Computed values

According to r²SCAN+D4, zincblende gallium antimonide has a unit cell volume of 227.9 Å³, a number of formula units Z of 4 and a volume per atom of 28.49 Å³.